[r2SCAN+rVV10] C14H6Br2S4 (P21/c): main component Vzz of the EFG tensor at Br = 76.8 ×10²¹ V/m², Br quadrupolar asymmetry parameter ηQ = 0.06, magnitude of the Br quadrupole coupling constant = 573 MHz, max. NQR freq. (Br) = 287 MHz
[r2SCAN+rVV10] orthorhombic AgLaSrTe₂Se (Cmcm, #63): main component Vzz of the EFG tensor at La = -2.17 ×10²¹ V/m², La quadrupolar asymmetry parameter ηQ = 0.57, magnitude of the La quadrupole coupling constant = 10.8 MHz, max. NQR freq. (La) = 2.23 MHz, main component Vzz of the EFG tensor at Te = 16.4 ×10²¹ V/m², Te quadrupolar asymmetry parameter ηQ = 0.13
[r²SCAN] monoclinic BaGe₇N₁₀ (Pc, #7): main component Vzz of the EFG tensor at Ba = -8.20 ×10²¹ V/m², Ba quadrupolar asymmetry parameter ηQ = 0.27, magnitude of the Ba quadrupole coupling constant = 46.8 MHz, max. NQR freq. (Ba) = 23.7 MHz
[r²SCAN] orthorhombic PbZn₂B₂O₆ (Pccn, #56): main component Vzz of the EFG tensor at Pb = -26.2 ×10²¹ V/m², Pb quadrupolar asymmetry parameter ηQ = 0.65, main component Vzz of the EFG tensor at Zn = -1.89 ×10²¹ V/m², Zn quadrupolar asymmetry parameter ηQ = 0.94, magnitude of the Zn quadrupole coupling constant = 5.58 MHz, max. NQR freq. (Zn) = 1.49 MHz
[r²SCAN] monoclinic SnRuY₂Si (C2/m, #12): main component Vzz of the EFG tensor at Si = -3.50 ×10²¹ V/m², Si quadrupolar asymmetry parameter ηQ = 0.79
[r²SCAN] monoclinic Rb₃Cs₂F₅ (C2/m, #12): main component Vzz of the EFG tensor at Cs = 1.37 ×10²¹ V/m², Cs quadrupolar asymmetry parameter ηQ = 0.36, magnitude of the Cs quadrupole coupling constant = 0.113 MHz, max. NQR freq. (Cs) = 0.024 MHz
[r²SCAN] Hf2Ti5In5 (C2/m): main component Vzz of the EFG tensor at Hf = -9.66 ×10²¹ V/m², Hf quadrupolar asymmetry parameter ηQ = 0.12, magnitude of the Hf quadrupole coupling constant = 787 MHz, max. NQR freq. (Hf) = 169 MHz
[r²SCAN] Ba2NiRhIn6 (R-3m): main component Vzz of the EFG tensor at Ba = -4.80 ×10²¹ V/m², Ba quadrupolar asymmetry parameter ηQ = 0.00, magnitude of the Ba quadrupole coupling constant = 27.4 MHz, max. NQR freq. (Ba) = 13.7 MHz, main component Vzz of the EFG tensor at Ni = 0.57 ×10²¹ V/m², Ni quadrupolar asymmetry parameter ηQ = 0.00
[r2SCAN+rVV10] triclinic C₂₆H₂₇NO₄ (P1, #1): main component Vzz of the EFG tensor at N = -12.4 ×10²¹ V/m², N quadrupolar asymmetry parameter ηQ = 0.02, magnitude of the N quadrupole coupling constant = 6.15 MHz, max. NQR freq. (N) = 4.65 MHz
[r2SCAN+rVV10] monoclinic Fr₂Te₅ (C2/m, #12): main component Vzz of the EFG tensor at Fr = -9.70 ×10²¹ V/m², Fr quadrupolar asymmetry parameter ηQ = 0.14
[r²SCAN] W2C (Pbcn): main component Vzz of the EFG tensor at W = -14.8 ×10²¹ V/m², W quadrupolar asymmetry parameter ηQ = 0.44, main component Vzz of the EFG tensor at C = 0.25 ×10²¹ V/m², C quadrupolar asymmetry parameter ηQ = 0.67
[r²SCAN] ZrTi2Ni2Pd2As4 (Pm): main component Vzz of the EFG tensor at Zr = -4.48 ×10²¹ V/m², Zr quadrupolar asymmetry parameter ηQ = 0.12, magnitude of the Zr quadrupole coupling constant = 19.0 MHz, max. NQR freq. (Zr) = 5.70 MHz